Computed values

With r²SCAN, harmonic, we obtain for nickel germanide (Ni<sub>5</sub>Ge<sub>3</sub>) (space group #15) a lattice vibrational entropy (r2SCAN, T = 298 K) of 255.2 J/(mol K), a highest zone-centre mode frequency from r²SCAN, neglecting LO–TO splitting of 315 cm⁻¹, a softest unstable phonon frequency calculated with the r2SCAN functional (negative, or 0 if there is none) of 0 cm⁻¹, a lowest zone-centre optical mode frequency calculated with r2SCAN (negative if imaginary) of 30 cm⁻¹, a r²SCAN mean phonon frequency of 179 cm⁻¹ and an E<sub>ZPE</sub> (r2SCAN) of 33.4 meV per atom.
Calculations on intermetallic Fe<sub>5</sub>Ni (space group #123) (uniaxial strain ε = -3% along [001]) with PBEsol+DMFT (remark: not the ground state) yield a Sommerfeld constant of 132.72 mJ/(mol K²).
Calculations on intermetallic RuCoGa<sub>2</sub> (space group #12) with PBEsol+DMFT yield a Sommerfeld constant of 4.804 mJ/(mol K²).
Calculations on intermetallic VReFe<sub>4</sub> (space group #216) (+2% (001) biaxial strain) with PBEsol+DMFT yield a Sommerfeld constant of 57.780 mJ/(mol K²).
With DFT-r2SCAN, we obtain for cerium technetium phosphide (CeTc<sub>4</sub>P<sub>2</sub>) (space group #65) a ΔE<sub>hull</sub> of 0.0 meV per atom, a cohesive energy of 5.91 eV/atom, a DOS(E<sub>F</sub>) of 0.78 per eV per atom, a Sommerfeld parameter γ from the bare DOS at E<sub>F</sub> of 12.88 mJ/(mol K²) and a density of 8.87 g/cm^3.
Calculations on potassium chromium sulfide (K<sub>3</sub>CrS<sub>4</sub>) (space group #42) with r²SCAN+rVV10 yield a ΔE<sub>hull</sub> of 87 meV per atom, a cohesive energy of 3.47 eV/atom, a DOS(E<sub>F</sub>) of 0.59 per eV per atom, a Sommerfeld parameter γ from the bare DOS at E<sub>F</sub> of 11.20 mJ/(mol K²) and a density of 2.30 g/cm^3.
With r²SCAN, harmonic, we obtain for Tb3Al (space group P63/mmc) an upper edge divided by lower edge of the lowest-frequency gap in the r2SCAN phonon spectrum (set to 1 without a gap) of 1.33, an E<sub>ZPE</sub> (r2SCAN) of 20.9 meV per atom and a lattice vibrational entropy (r2SCAN, T = 298 K) of 177.6 J/(mol K).
Calculations on zinc indium chromium oxide (ZnIn<sub>2</sub>CrO<sub>6</sub>) (space group #1) with r²SCAN+U yield a vibrational entropy at 50 K of 12 J/(mol K), a vibrational entropy at 100 K of 47 J/(mol K), a vibrational entropy at 200 K of 127 J/(mol K), a vibrational entropy at 298 K of 196 J/(mol K), a vibrational entropy at 600 K of 348 J/(mol K) and a vibrational entropy at 1000 K of 469 J/(mol K).
Calculations on intermetallic NbAuAl (space group #107) with DFT-r2SCAN yield a ΔE<sub>hull</sub> of 70 meV per atom, a cohesive energy of 4.82 eV/atom, a DOS(E<sub>F</sub>) of 0.60 per eV per atom, a Sommerfeld parameter γ from the bare DOS at E<sub>F</sub> of 4.26 mJ/(mol K²), a density of 10.59 g/cm^3 and a spin-orbit-corrected formation energy per atom of -0.353 eV/atom.
Calculations on intermetallic Nb<sub>3</sub>Fe<sub>2</sub>Cu (space group #123) with PBEsol+DMFT yield a Sommerfeld constant of 34.782 mJ/(mol K²).
Calculations on intermetallic Zr<sub>5</sub>Ru<sub>4</sub>Au (space group #123) with DFT-r2SCAN yield a ΔE<sub>hull</sub> of 30 meV per atom, a cohesive energy of 6.37 eV/atom, a DOS(E<sub>F</sub>) of 0.41 per eV per atom, a Sommerfeld parameter γ from the bare DOS at E<sub>F</sub> of 9.8 mJ/(mol K²), a density of 9.83 g/cm^3 and a spin-orbit-corrected formation energy per atom of -0.672 eV/atom.
Calculations on the Cu<sub>5</sub>Sn<sub>4</sub>-based alloy with site fractions of 2/15 Ag on the Cu sublattice and 2/12 Al on the Sn sublattice with DFT-r2SCAN yield a ΔV/V on formation from the elements of -4.07 %, a formation enthalpy of -0.0317 eV/atom and a decomposition energy (compound minus competing phases) of 0.057 eV/atom.
Calculations on Ti2CoIr2CuGa2 (space group P-4m2) with DFT-r2SCAN yield a ΔE<sub>hull</sub> of 26 meV per atom, a cohesive energy of 5.38 eV/atom, a DOS(E<sub>F</sub>) of 0.55 per eV per atom, a Sommerfeld parameter γ from the bare DOS at E<sub>F</sub> of 10.32 mJ/(mol K²), a density of 11.2 g/cm^3 and a spin-orbit-corrected formation energy per atom of -0.636 eV/atom.
Calculations on lead lanthanum oxide (PbLa<sub>3</sub>O<sub>6</sub>) (space group #148) (element: Pb) with r²SCAN, harmonic yield an upper edge divided by lower edge of the lowest-frequency gap in the r2SCAN phonon spectrum (set to 1 without a gap) of 1.03, an E<sub>ZPE</sub> (r2SCAN) of 46.2 meV per atom, a lattice vibrational entropy (r2SCAN, T = 298 K) of 270 J/(mol K), an average vibrational frequency of Pb (r2SCAN) of 104 cm⁻¹, a lead mean force constant ⟨F⟩ calculated with r2SCAN of 201 N/m and a single-axis r.m.s. atomic displacement √⟨u²⟩ of Pb at T = 0 K (r2SCAN meta-GGA) of 0.033 Å.
With r²SCAN+rVV10, we obtain for FrZnSbTe3 (space group Cmcm) a ΔE<sub>hull</sub> of 0.0 meV per atom, a DOS(E<sub>F</sub>) of 0.02 per eV per atom, a Sommerfeld parameter γ from the bare DOS at E<sub>F</sub> of 0.30 mJ/(mol K²), a density of 6.09 g/cm^3 and a spin-orbit-corrected formation energy per atom of -0.595 eV/atom.
With DFT-r2SCAN, we obtain for LiSr<sub>2</sub>SiO<sub>4</sub>F (space group #11) a vibrational entropy at 50 K of 15.3 J/(mol K), a vibrational entropy at 100 K of 55.8 J/(mol K), a vibrational entropy at 200 K of 134.1 J/(mol K), a vibrational entropy at 298 K of 196.2 J/(mol K), a vibrational entropy at 600 K of 329.4 J/(mol K) and a vibrational entropy at 1000 K of 437.4 J/(mol K).